Calculated properties

According to r²SCAN+rVV10, zinc phosphorus trisulfide (Zn2P2S6) (No. 2) has an effective electron mass along a direction 5° from [010] of 0.55 m₀, an electron effective mass at 25° from the normal to the bc plane of 0.87 m₀ and an electron effective mass in a direction tilted 5 degrees from the perpendicular to the ab plane of 2.0 m₀.

According to r²SCAN+rVV10, Li4Hg2P2Se (No. 164) has a net magnetization of 0.00 Bohr magnetons per atom.

According to DFT (r2SCAN), Ti2PdN (No. 194) has a 3d-projected electron count per Ti site in the occupied bands of 2.7, a centroid of the occupied Ti 3d PDOS (E_F = 0) of -2.60 eV, a 4d-projected electron count per Pd site in the occupied bands of 9.2, a centroid of the occupied Pd 4d PDOS (E_F = 0) of -3.44 eV, a 2p-projected electron count per N site in the occupied bands of 4.1 and a centroid of the occupied N 2p PDOS (E_F = 0) of -5.64 eV.

At the PET-MAD-S 1.6 (machine-learned potential) level, RaHfO3 (No. 221) (remark: without LO-TO splitting) shows a highest-frequency Γ mode without LO–TO splitting of 433 1/cm.

At the r²SCAN with HSE06 band edges level, F at the O position (F_O) in NbO(AsO4) (No. 85) (crystallographic site 2c, frac. coords. [0.25, 0.25, 0.73]) (remark: further charges may be stable) shows an emission FWHM at 300 K for hole capture in charge state 0 of 0.61 eV.

At the hybrid DFT (HSE06) level, YAgSnSe3 (No. 63) shows a high-frequency dielectric constant of 10.5, a refractive index (RI) of 3.25, a birefringence magnitude of 0.320, a reflectance R (hν < E_g) of 0.280 and an electronic contribution to the polarizability of 27.2 Å³ per formula unit.

According to r²SCAN+rVV10, a free-standing 2D crystal of Co2AsTe2 (No. 194) (N = 3 layers) has a cleavage energy of 0.42 J m-2.

According to r²SCAN with HSE06 band edges, a vacant La site (Va_La) in La4Si2O7S3 (No. 141) (16h position, fractional coordinates 0, 0.01, 0.34) has a luminescence band width at 300 K for capture of an electron by the defect with charge -2 of 0.52 eV.